compound; space group; method; result
Sc5CoGa2; Pbam; r²SCAN; "energy above hull 58 meV/atom; cohesive energy 4.27 eV/atom; states at Fermi level 0.44 per eV per atom; unenhanced Sommerfeld coefficient 8.24 mJ/(mol K²); density 4.51 g/cm³"
YMnFeB2; I-4m2; r²SCAN; "energy above hull 58 meV/atom; cohesive energy 5.24 eV/atom; states at Fermi level 0.43 per eV per atom; unenhanced Sommerfeld coefficient 5.05 mJ/(mol K²); density 5.96 g/cm³"
Ba3Sc2TaO9; P-3m1; r²SCAN; "energy above hull 31 meV/atom; cohesive energy 6.53 eV/atom; states at Fermi level 0.29 per eV per atom; unenhanced Sommerfeld coefficient 10.3 mJ/(mol K²); density 6.45 g/cm³; formation energy with spin-orbit coupling -3.351 eV/atom"
Hf6BSb2; P-62m; r²SCAN; "energy above hull 0.0 meV/atom; cohesive energy 6.07 eV/atom; states at Fermi level 0.27 per eV per atom; unenhanced Sommerfeld coefficient 5.67 mJ/(mol K²); density 12.41 g/cm³; formation energy with spin-orbit coupling -0.573 eV/atom"
MgZn; Pnma; r²SCAN; "energy above hull 44 meV/atom; cohesive energy 1.67 eV/atom; states at Fermi level 0.27 per eV per atom; unenhanced Sommerfeld coefficient 1.28 mJ/(mol K²); density 4.21 g/cm³"
HoCo3Ga2; P6/mmm; r²SCAN; "energy above hull 46 meV/atom; states at Fermi level 0.55 per eV per atom; unenhanced Sommerfeld coefficient 7.74 mJ/(mol K²); density 9.11 g/cm³; net moment without 4f moments 0.00 μB per formula unit"
HfZrSn; P-62m; r²SCAN; "energy above hull 20 meV/atom; cohesive energy 5.58 eV/atom; states at Fermi level 0.47 per eV per atom; unenhanced Sommerfeld coefficient 3.30 mJ/(mol K²); density 9.52 g/cm³; formation energy with spin-orbit coupling -0.482 eV/atom"
Y5Rh2Zn; I4/mcm; r²SCAN; "energy above hull 24 meV/atom; cohesive energy 4.69 eV/atom; states at Fermi level 0.69 per eV per atom; unenhanced Sommerfeld coefficient 13.04 mJ/(mol K²); density 6.05 g/cm³"